Computed values

InGa2As3 (Imm2), (010) surface, 12.5 Å film by r²SCAN => surface electron affinity 4.17 eV
ordered Mg₀.₅Zn₀.₅O(0 0 1) surface (No. 141), 4.3 Å film by GGA-PBE => surface electron affinity 3.45 eV
3C-SiC(1 1 0) surface, 9.2 Å film, hydrogen-capped by HSE => surface electron affinity 2.77 eV
ordered GeS₀.₅Te₀.₅(0 1 0) surface (No. 8), 6.0 Å film by HSE06@PBE => surface electron affinity 3.98 eV
pseudobrookite-type MgTi₂O₅(0 0 1) surface, 5.0 Å film by GGA-PBE => surface electron affinity 3.25 eV